GaPTeSe3 (space group P1)
functional: HSE06
calculated smallest valence-to-conduction band separation at the same k-point: 2.09 eV
calculated band-gap energy (incl. SOC): 1.60 eV
calculated smallest direct gap including spin–orbit coupling (SOC): 2.09 eV

Cs₃Sn₄Cl₁₂ (space group Im3̄m)
functional: r2SCAN+rVV10
ħω_p (intraband, unscreened): 2.20 eV
lowest volume plasmon energy Ep: 1.08 eV
onset of interband transitions: 2.57 eV
extent of the optically clear region above the plasmon energy: 1.49 eV
solar absorptance of an opaque sample: 79 %
light transmittance τv of a 10 nm layer: 94 %